First-principles data

Q: What does PET-MAD-S 1.6 (machine-learned potential) give for K5H4F (Immm)?
A: The shear modulus (Hill average) is 13.26 GPa, the Young's modulus (Hill average) is 31.73 GPa, the Poisson's ratio (Hill average) is 0.196, the longitudinal speed of sound in a polycrystal is 4.549 km/s, the transverse speed of sound in a polycrystal is 2.796 km/s and the elastic Debye temperature is 330.9 K.

Q: What does PET-OMat-S (machine-learned potential) give for CuHg2GaSe4 (Aem2)?
A: The shear modulus (Hill average) is 18.71 GPa, the Young's modulus (Hill average) is 49.80 GPa, the highest zone-centre vibration of the computed cell is 230.7 cm⁻¹, the energy relative to the I-4 order is 5.851 meV/atom, the Poisson's ratio (Hill average) is 0.331 and the longitudinal speed of sound in a polycrystal is 3.324 km/s.

Q: What does SevenNet-l3i5 (machine-learned potential) give for Co21Ni2Pt (Immm)?
A: The shear modulus (Hill average) is 73.02 GPa, the Young's modulus (Hill average) is 188.2 GPa, the highest zone-centre vibration of the computed cell is 267.1 cm⁻¹, the energy of mixing from Co7Pt and Co7Ni in the Fm-3m structure is -3.688 meV/atom, the Poisson's ratio (Hill average) is 0.288 and the longitudinal speed of sound in a polycrystal is 5.038 km/s.

Task: estimate the MACE-MPA-0 (machine-learned potential) result for MnCoPd2Fe8 (I4mm).
Answer: shear modulus (Hill average) 64.73 GPa, Young's modulus (Hill average) 169.5 GPa, elastic constant C11 260.3 GPa, elastic constant C12 52.46 GPa, elastic constant C13 131.0 GPa and elastic constant C33 183.4 GPa

Task: estimate the PBEsol result for AgCd2AlS4 (I-42m).
Answer: shear modulus (Hill average) 19.19 GPa, Young's modulus (Hill average) 52.55 GPa, elastic constant C11 83.88 GPa, elastic constant C12 59.78 GPa, elastic constant C13 59.41 GPa and elastic constant C33 79.12 GPa

Q: What does PET-OMAD-S (machine-learned potential) give for TaPt2Cu (I4/mmm)?
A: The shear modulus (Hill average) is 89.88 GPa, the Young's modulus (Hill average) is 239.7 GPa, the elastic constant C11 is 299.3 GPa, the elastic constant C12 is 219.0 GPa, the elastic constant C13 is 187.0 GPa and the elastic constant C33 is 373.4 GPa.

Q: What does HSE06+D3(BJ) give for Cd4Br3Cl5 (Pm)?
A: The shear modulus (Hill average) is 10.98 GPa, the Young's modulus (Hill average) is 28.47 GPa, the highest zone-centre vibration of the computed cell is 232.5 cm⁻¹, the energy of mixing from CdBr2 and CdCl2 in the R-3m structure is 3.412 meV/atom and the Poisson's ratio (Hill average) is 0.297.

Q: What does MACE-MPA-0 (machine-learned potential) give for WMnFeZn (F-43m)?
A: The shear modulus (Hill average) is 63.85 GPa, the Young's modulus (Hill average) is 173.0 GPa, the elastic constant C11 is 238.9 GPa, the elastic constant C12 is 179.2 GPa, the elastic constant C44 is 105.6 GPa and the Poisson's ratio (Hill average) is 0.355.

Q: What does SevenNet-0 (machine-learned potential) give for CaLa3Se4 (Cmmm)?
A: The shear modulus (Hill average) is 19.75 GPa, the Young's modulus (Hill average) is 53.78 GPa, the Poisson's ratio (Hill average) is 0.361, the longitudinal speed of sound in a polycrystal is 3.978 km/s, the transverse speed of sound in a polycrystal is 1.855 km/s and the elastic Debye temperature is 204.9 K.

Task: estimate the PET-OMAD-S (machine-learned potential) result for Mo2SiGe (Amm2).
Answer: shear modulus (Hill average) 85.64 GPa, Young's modulus (Hill average) 225.1 GPa, Poisson's ratio (Hill average) 0.314, longitudinal speed of sound in a polycrystal 6.141 km/s, transverse speed of sound in a polycrystal 3.197 km/s and elastic Debye temperature 436.8 K

Q: What does PET-OMat-S (machine-learned potential) give for Sc3Ir2Zn (P4/mmm)?
A: The shear modulus (Hill average) is 53.18 GPa, the Young's modulus (Hill average) is 139.3 GPa, the elastic constant C11 is 161.2 GPa, the elastic constant C12 is 121.9 GPa, the elastic constant C13 is 86.77 GPa and the elastic constant C33 is 184.5 GPa.

Task: estimate the MACE-MPA-0 (machine-learned potential) result for Fe2AsTe (P6_3/mmc).
Answer: shear modulus (Hill average) 19.07 GPa, Young's modulus (Hill average) 50.20 GPa, elastic constant C11 98.95 GPa, elastic constant C12 64.61 GPa, elastic constant C13 33.02 GPa and elastic constant C33 36.18 GPa